## AsS<sub>3</sub>Sc<sub>3</sub> (P2<sub>1</sub>/m)
DFT-r2SCAN results
volume of the unit cell: 287.6 Å³
number of formula units Z: 2

## Bi<sub>2</sub>O<sub>12</sub>W<sub>3</sub> (Pca2<sub>1</sub>)
DFT-r2SCAN results
volume of the unit cell (68 atoms): 924.1 Å³

## C<sub>3</sub>H<sub>5</sub>AgOS<sub>2</sub> (P2<sub>1</sub>/c)
r2SCAN+rVV10 results
volume of the unit cell: 563.5 Å³
number of atoms in the cell: 48
volume per atom: 11.74 Å³

## Bi3Y2LuO9 (P31m)
DFT-PBE results
volume of the unit cell: 219.9 Å³
number of formula units Z: 1

## Au<sub>3</sub>Sn<sub>4</sub> (C2/m)
SevenNet-l3i5 (machine-learned potential) results
volume of the unit cell: 347.9 Å³
number of atoms in the cell: 14
volume per atom: 24.85 Å³

## As<sub>2</sub>LaZn<sub>2</sub> (P-3m1)
SevenNet-l3i5 (machine-learned potential) results
volume of the unit cell (Z = 1): 112.7 Å³

## Br<sub>6</sub>Cs<sub>2</sub>GeNi (P-6m2)
DFT-r2SCAN results
volume of the unit cell (Z = 2): 668.4 Å³

## CdZn3O4 (P-4m2)
SCAN0 results
volume of the unit cell: 101.4 Å³
number of atoms in the cell: 8

## CrCs<sub>2</sub>F<sub>6</sub>Na (Fm-3m)
LAK results
volume of the unit cell: 652.9 Å³
number of formula units Z: 4

## Al<sub>3</sub>B<sub>2</sub>N<sub>3</sub>P<sub>2</sub> (R3m)
DFT-r2SCAN results
volume of the unit cell (hexagonal axes, Z = 3): 341.8 Å³

## D011 Al<sub>3</sub>Ni
DFT-r2SCAN results
volume of the unit cell: 229.1 Å³
number of formula units Z: 4

## Co<sub>4</sub>Cu<sub>3</sub>Ru (Cm)
PET-OMat-S (machine-learned potential) results
volume of the unit cell (Z = 2): 186.7 Å³

## AlGa<sub>2</sub>Nb<sub>4</sub>O<sub>16</sub>Sc (P1)
MACE-MPA-0 (machine-learned potential) results
volume of the unit cell (24 atoms): 268.9 Å³

## CuO<sub>6</sub>RuSr<sub>2</sub> (R-3)
DFT-r2SCAN results
volume of the unit cell (hexagonal axes): 356.1 Å³
number of formula units Z: 3

## MgPdSi<sub>2</sub>Sr (I-4m2)
SG4 results
volume of the unit cell (10 atoms): 192.4 Å³

## MgInSnP (P4mm)
DFT-r2SCAN results
volume of the unit cell (4 atoms): 103.4 Å³
volume per atom: 25.84 Å³

## C<sub>4</sub>TiV<sub>3</sub> (Pmm2)
DFT-r2SCAN results
volume of the unit cell (Z = 1): 93.77 Å³

## As<sub>8</sub>CaCo<sub>3</sub>O<sub>16</sub> (P-4b2)
r2SCAN+U results
volume of the unit cell (Z = 2): 842.8 Å³

## V2Mo (Fmmm)
DFT-r2SCAN results
volume of the unit cell (Z = 4): 168.3 Å³
volume per atom: 14.02 Å³

## SmHO2 (P21/m)
DFT-r2SCAN results
volume of the unit cell (Z = 2): 95.83 Å³

## zinc-blende AlN
PBE+D3 results
volume of the unit cell (8 atoms): 83.60 Å³

## Pb<sub>4</sub>SSe<sub>2</sub>Te (Cm)
HISS+SOC results
volume of the unit cell: 480.4 Å³
number of atoms in the cell: 16

## Bi<sub>2</sub>Se<sub>3</sub> (P31c)
MACE-MPA-0+D3(BJ) (machine-learned potential) results
volume of the unit cell: 571.0 Å³
number of formula units Z: 4

## SrPbTeO6 (P312)
DFT-HSE06 results
volume of the unit cell (Z = 1): 136.9 Å³

## Ir<sub>3</sub>MoSi<sub>3</sub>Ti<sub>2</sub> (Amm2)
DFT-PBEsol results
volume of the unit cell (18 atoms): 255.4 Å³

## Sn2SeS (Pmc21)
vdW-DF results
volume of the unit cell: 245.6 Å³
number of formula units Z: 2

## LiGaTi2O6 (Cm)
DFT-r2SCAN results
volume of the unit cell (Z = 2): 215.2 Å³

## CdTe (Pa-3)
r2SCAN+rVV10 results
volume of the unit cell (Z = 8): 502.9 Å³

## CaScCu2Pb2 (P-3m1)
DFT (LDA) results
volume of the unit cell: 123.5 Å³
number of atoms in the cell: 6
volume per atom: 20.58 Å³

## Fe<sub>3</sub>Mo (P6<sub>3</sub>/mmc)
DFT-PBEsol results
volume of the unit cell (8 atoms): 89.44 Å³

## orthorhombic NiGe (Pnma)
DFT-r2SCAN results
volume of the unit cell: 106.4 Å³
number of atoms in the cell: 8

## Ti2Au2AlTl (P-4m2)
DFT-PBEsol results
volume of the unit cell (Z = 1): 117.7 Å³